Ba$_5$In$_5$Sn [P$\bar{6}$m2, hexagonal] by DFT (r2SCAN) => volume-normalized absorption cross section of a small nanosphere in water (400–700 nm) 17 μm²/μm³, volume-normalized absorption cross section of a small nanosphere in water (700–1350 nm) 4.6 μm²/μm³
BiTh$_2$N$_2$ [I4/mmm, tetragonal] by DFT (r2SCAN) => volume-normalized absorption cross section of a small nanosphere in water (400–700 nm) 4.0 μm²/μm³, volume-normalized absorption cross section of a small nanosphere in water (700–1350 nm) 19 μm²/μm³
Hf$_4$SbAsP$_2$ [P$\bar{6}$m2, hexagonal] by DFT (r2SCAN) => volume-normalized absorption cross section of a small nanosphere in water (400–700 nm) 14 μm²/μm³, volume-normalized absorption cross section of a small nanosphere in water (700–1350 nm) 5.3 μm²/μm³
CaIrAl6 [P4/mmm] by DFT (r2SCAN) => volume-normalized absorption cross section of a small nanosphere in water (400–700 nm) 18 μm²/μm³, volume-normalized absorption cross section of a small nanosphere in water (700–1350 nm) 6.1 μm²/μm³
VP$_2$ [C2/m, monoclinic] by DFT (r2SCAN) => volume-normalized absorption cross section of a small nanosphere in water (400–700 nm) 6.3 μm²/μm³, volume-normalized absorption cross section of a small nanosphere in water (700–1350 nm) 2.9 μm²/μm³
Lu2CTe [P63/mmc] by DFT (r2SCAN) => volume-normalized absorption cross section of a small nanosphere in water (400–700 nm) 13 μm²/μm³, volume-normalized absorption cross section of a small nanosphere in water (700–1350 nm) 3.5 μm²/μm³
CaSb2 [P21/m] by r2SCAN+rVV10 => volume-normalized absorption cross section of a small nanosphere in water (400–700 nm) 14 μm²/μm³, volume-normalized absorption cross section of a small nanosphere in water (700–1350 nm) 3.4 μm²/μm³
Ta$_2$VPtN [P4/mmm, tetragonal] by DFT (r2SCAN) => volume-normalized absorption cross section of a small nanosphere in water (400–700 nm) 12 μm²/μm³, volume-normalized absorption cross section of a small nanosphere in water (700–1350 nm) 5.6 μm²/μm³
Ca5Ga4Al [P4/mmm] by DFT (r2SCAN) => volume-normalized absorption cross section of a small nanosphere in water (400–700 nm) 23 μm²/μm³, volume-normalized absorption cross section of a small nanosphere in water (700–1350 nm) 6.0 μm²/μm³
CaLa2Al9 [R-3m] by DFT (r2SCAN) => volume-normalized absorption cross section of a small nanosphere in water (400–700 nm) 11 μm²/μm³, volume-normalized absorption cross section of a small nanosphere in water (700–1350 nm) 3.1 μm²/μm³
Pr$_2$Ni$_3$Ge$_5$ [Ibam, orthorhombic] by DFT (r2SCAN) => volume-normalized absorption cross section of a small nanosphere in water (400–700 nm) 14 μm²/μm³, volume-normalized absorption cross section of a small nanosphere in water (700–1350 nm) 5.6 μm²/μm³
La4MgGa3 [P4/mmm] by DFT (r2SCAN) => volume-normalized absorption cross section of a small nanosphere in water (400–700 nm) 15 μm²/μm³, volume-normalized absorption cross section of a small nanosphere in water (700–1350 nm) 4.1 μm²/μm³